First-principles data

r2SCAN+rVV10 predicts that amorphous Ge₂₆P₁₄Si₇Te₅₃ (remark: a learned potential made the glass; its conductivities tend to be high) has a Cahill-Pohl minimum thermal conductivity at 300 K of 0.29 W/(m K), a Cahill-Pohl minimum thermal conductivity at high temperature of 0.30 W/(m K), a longitudinal speed of sound of 2.52 km/s and a transverse speed of sound of 1.40 km/s.

r2SCAN+rVV10 gives amorphous 79.8SiO₂–9.3Al₂O₃–10.9GeO₂ (mol%) (remark: a learned potential made the glass; the cells have voids) a Cahill-Pohl minimum thermal conductivity at 300 K of 1.0 W/(m K), a Cahill-Pohl minimum thermal conductivity at high temperature of 1.1 W/(m K), a longitudinal speed of sound of 5.63 km/s and a transverse speed of sound of 3.36 km/s.

r2SCAN+rVV10 predicts that amorphous SiO₀.₀₆₈N₁.₂₈₈ (remark: a learned potential made the glass) has a Cahill-Pohl minimum thermal conductivity at 300 K of 1.6 W/(m K), a Cahill-Pohl minimum thermal conductivity at high temperature of 2.5 W/(m K), a longitudinal speed of sound of 10.1 km/s and a transverse speed of sound of 5.82 km/s.

r2SCAN+rVV10 gives amorphous Zr90Al10 oxynitride with 25% N (remark: a learned potential made the glass) a Cahill-Pohl minimum thermal conductivity at 300 K of 1.1 W/(m K), a Cahill-Pohl minimum thermal conductivity at high temperature of 1.3 W/(m K), a longitudinal speed of sound of 6.24 km/s and a transverse speed of sound of 3.27 km/s.

r2SCAN+rVV10 predicts that amorphous Sb₄₇Ge₁₅Te₃₈ (remark: a learned potential made the glass; its conductivities tend to be high) has a Cahill-Pohl minimum thermal conductivity at 300 K of 0.28 W/(m K), a Cahill-Pohl minimum thermal conductivity at high temperature of 0.28 W/(m K), a longitudinal speed of sound of 2.47 km/s and a transverse speed of sound of 1.37 km/s.

r2SCAN+rVV10 gives amorphous Hf₀.₇₁La₀.₂₃Al₀.₀₆O₁.₀₀₆N₀.₅₆₆ (remark: a learned potential made the glass) a Cahill-Pohl minimum thermal conductivity at 300 K of 0.83 W/(m K), a Cahill-Pohl minimum thermal conductivity at high temperature of 0.92 W/(m K), a longitudinal speed of sound of 4.69 km/s and a transverse speed of sound of 2.42 km/s.

r2SCAN+rVV10 predicts that amorphous Hf65Mg27Sr8 oxynitride with 6% N (remark: a learned potential made the glass) has a Cahill-Pohl minimum thermal conductivity at 300 K of 0.90 W/(m K), a Cahill-Pohl minimum thermal conductivity at high temperature of 1.0 W/(m K), a longitudinal speed of sound of 4.78 km/s and a transverse speed of sound of 2.52 km/s.

r2SCAN+rVV10 gives amorphous 71.8HfO₂–14.7La₂O₃–13.5Al₂O₃ (mol%) (remark: a learned potential made the glass) a Cahill-Pohl minimum thermal conductivity at 300 K of 0.90 W/(m K), a Cahill-Pohl minimum thermal conductivity at high temperature of 1.0 W/(m K), a longitudinal speed of sound of 4.84 km/s and a transverse speed of sound of 2.55 km/s.

r2SCAN+rVV10 predicts that amorphous 73TiO₂–27PbO (mol%) (remark: a learned potential made the glass) has a Cahill-Pohl minimum thermal conductivity at 300 K of 0.86 W/(m K), a Cahill-Pohl minimum thermal conductivity at high temperature of 0.94 W/(m K), a longitudinal speed of sound of 4.55 km/s and a transverse speed of sound of 2.42 km/s.

r2SCAN+rVV10 gives amorphous Ge₂₇Ga₁₄Si₁₃Te₄₆ (remark: a learned potential made the glass; its conductivities tend to be high) a Cahill-Pohl minimum thermal conductivity at 300 K of 0.35 W/(m K), a Cahill-Pohl minimum thermal conductivity at high temperature of 0.36 W/(m K), a longitudinal speed of sound of 2.89 km/s and a transverse speed of sound of 1.66 km/s.

r2SCAN+rVV10 predicts that amorphous Hf66Si34 oxide (remark: a learned potential made the glass) has a Cahill-Pohl minimum thermal conductivity at 300 K of 0.87 W/(m K), a Cahill-Pohl minimum thermal conductivity at high temperature of 0.96 W/(m K), a longitudinal speed of sound of 4.58 km/s and a transverse speed of sound of 2.45 km/s.

r2SCAN+rVV10 predicts that amorphous 86.9In₂O₃–13.1SiO₂ (mol%) (remark: a learned potential made the glass) has a Cahill-Pohl minimum thermal conductivity at 300 K of 0.89 W/(m K), a Cahill-Pohl minimum thermal conductivity at high temperature of 0.99 W/(m K), a longitudinal speed of sound of 4.96 km/s and a transverse speed of sound of 2.50 km/s.

r2SCAN+rVV10 predicts that amorphous C94H6 at 3.468 g/cm³ (remark: a learned potential made the glass; the glass is under strong stress) has a Cahill-Pohl minimum thermal conductivity at 300 K of 1.8 W/(m K), a Cahill-Pohl minimum thermal conductivity at high temperature of 7.1 W/(m K), a longitudinal speed of sound of 17.3 km/s and a transverse speed of sound of 11.0 km/s.

r2SCAN+rVV10 predicts that amorphous N₅₃Si₄₂O₅ (ρ = 2.909 g/cm³) (remark: a learned potential made the glass) has a Cahill-Pohl minimum thermal conductivity at 300 K of 1.6 W/(m K), a Cahill-Pohl minimum thermal conductivity at high temperature of 2.3 W/(m K), a longitudinal speed of sound of 9.72 km/s and a transverse speed of sound of 5.80 km/s.

r2SCAN+rVV10 gives amorphous 63.6Ga₂O₃-23.4In₂O₃-13.1ZnO (mol%) (remark: a learned potential made the glass) a Cahill-Pohl minimum thermal conductivity at 300 K of 0.96 W/(m K), a Cahill-Pohl minimum thermal conductivity at high temperature of 1.1 W/(m K), a longitudinal speed of sound of 5.12 km/s and a transverse speed of sound of 2.68 km/s.

r2SCAN+rVV10 gives amorphous As40Ge30Se30 (remark: a learned potential made the glass; its conductivities tend to be high) a Cahill-Pohl minimum thermal conductivity at 300 K of 0.37 W/(m K), a Cahill-Pohl minimum thermal conductivity at high temperature of 0.38 W/(m K), a longitudinal speed of sound of 2.84 km/s and a transverse speed of sound of 1.59 km/s.